Computed values

AlCrO4F (Cmc21) by r²SCAN+rVV10 → formation energy -2.5 eV per atom
Pt2Co3Cu3 (R-3m), (1+1) SL by vdW-DF-cx → density of states within about 0.4 eV of the Fermi level 1.152 states/eV per atom, spin polarisation near the Fermi level -61.56 %, largest spin moment on one atom 1.676 μB
LaY4 (I4/m) by DFT (r2SCAN) → largest spin moment within a sphere 0.19 μB
TlLa2InO6 (P21/c) by DFT (r2SCAN) → mean Bader basin volume (Tl) 15.2 Å³, mean Bader basin volume (La) 18.5 Å³, mean Bader basin volume (In) 11.4 Å³, mean Bader basin volume (O) 13.8 Å³
lithium orthotantalate (Li3TaO4) (P2/c), (0 0 1) surface plane, outermost layer Li3TaO4, subsurface Li3TaO4, from the bulk band edges by DFT (r2SCAN) → surface electron affinity 1.9 eV
PtAgCu2 (P4/mmm), palladium on the silver site, substitution level 1/8 by r²SCAN+rVV10 → substitution energy -0.4 eV
Ti2AlN (P63/mmc) by r²SCAN+rVV10 → density of states within about 0.2 eV of the Fermi level 0.449 states/eV per atom
Sr2RhO4 (I41/acd), at 300 K by DFT (r2SCAN) → cubic forces at classical thermal displacements percent of harmonic 18, four phonon percent of heat carrying phonons scattering 15, tunnelling percent of conductivity 13
VIr2Zn (P4/mmm) by MACE-MPA-0 (machine-learned potential) → volume 14 Å³ per atom
Pb2HgSn3Se6 (C2/m), -3% strain along the [010] axis, no transverse cell relaxation by PET-MAD-S 1.6 (machine-learned potential) → lowest optical phonon at the zone centre (negative if imaginary) 10.47 cm⁻¹
sodium tetraiodoindate (NaInI4) (P21/c) by r²SCAN+rVV10 → elastic constant (C46) 0.0 GPa
NaGd(SeO4)2 (P-1) by DFT (r2SCAN) → other spins edge below the valence band top 0.01 eV, other spins edge above the conduction band bottom 0.04 eV
Ag5AsSe4Cl2 (Amm2) by r²SCAN with spin–orbit coupling → valence spin splitting 0.00 meV, conduction spin splitting 0.00 meV, conduction spin splitting coefficient α 0.25 eV Å
CdBeSSe (Pmn21), under biaxial strain of +0.8% in the (001) plane by DFT (r2SCAN) → longest distance from Be to its first shell of neighbours 2.329 Å, strain normal to the (001) plane -0.564 %
neodymium monotelluride (NdTe) (Fm-3m), species: Nd Te by r²SCAN+rVV10 → energy to give off solid Nd 1.14 eV per Nd atom, mass that the first step gives off as Nd 8.8 %, energy to give off solid Te 3.28 eV per Te atom, mass that the first step gives off as Te 15.6 %
Hf2ZrN4 (Pnma) by r²SCAN+rVV10 → volume 12 Å³ per atom
Fe3Ru/a-HfO2 stack by DFT (r2SCAN) (remark: a learned potential made the glass; this method failed a lab check: effective work function on HfO₂) → effective work function 4.316 eV
NaCl-type tin monophosphide by DFT-PBEsol → longitudinal speed of sound in a polycrystal 4.860 km/s, transverse speed of sound in a polycrystal 2.666 km/s, elastic Debye temperature 321.0 K
ordered MgTe0.5Se0.5 (I-42d) by r²SCAN+rVV10 with HSE06 band edges → p type limit above valence band 0.36 eV, n type limit below conduction band -0.41 eV
Mg2MnSnO6 (R3) by r²SCAN+U → electrons per atom (filled shells, Mn 3d) 4.8, band centre from the valence band top (filled shells, Mn 3d) -3.48 eV, electrons per atom (filled shells, Sn 5s) 0.6, band centre from the valence band top (filled shells, Sn 5s) -6.36 eV, electrons per atom (filled shells, Sn 5p) 0.9, band centre from the valence band top (filled shells, Sn 5p) -3.83 eV
cadmium indium selenide (CdIn2Se4) (I-42m), T/K = 300 by r²SCAN+rVV10 → frequency below which heat is carried (50%) 34 cm-1, frequency below which heat is carried (90%) 66 cm-1
YCo3Sn2 (P6/mmm) by DFT (r2SCAN) → Neel temperature 448 K, mean field temperature 632 K, Curie Weiss temperature 407 K, magnon bandwidth 406 meV, fastest magnon speed 37 km/s
C10H16N2O2 (P-1), at 1 GPa by rVV10 (remark: doubtful) → hole mass (harmonic mean over directions) 4.629 m_e
Pb6SSeTe4 (Cm), -1% biaxial strain in the (100) plane by SCAN+rVV10 → calculated smallest direct gap 0.685 eV